First-principles data

| Formula | Space group | Functional | Result |
|---|---|---|---|
| SrMg10Zn2 | Fmmm | r2SCAN | bulk resistivity times mean free path along the axis where the product is largest 19.3 ×10⁻¹⁶ Ω m² |
| Ti5Ru6Sb | Immm | r2SCAN | bulk resistivity times mean free path along the axis where the product is largest 39.2 ×10⁻¹⁶ Ω m² |
| Ca2Hg | Pnma | r2SCAN | bulk resistivity times mean free path along the axis where the product is largest 33.7 ×10⁻¹⁶ Ω m² |
| Sc3NiRu2 | Cmmm | r2SCAN | bulk resistivity times mean free path along the axis where the product is largest 14.1 ×10⁻¹⁶ Ω m² |
| YRuSi3 | I4mm | r2SCAN | bulk resistivity times mean free path along the axis where the product is largest 19.5 ×10⁻¹⁶ Ω m² |
| Zr3RuCu2 | P4/mmm | r2SCAN | bulk resistivity times mean free path along the axis where the product is largest 35.3 ×10⁻¹⁶ Ω m²; degree of spin polarization of the current -25 % |
| SrAg3S3 | R-3 | r2SCAN | bulk resistivity times mean free path along the axis where the product is largest 66.7 ×10⁻¹⁶ Ω m² |
| Pd4PtAu7 | P-3m1 | r2SCAN | bulk resistivity times mean free path along the axis where the product is largest 14.7 ×10⁻¹⁶ Ω m² |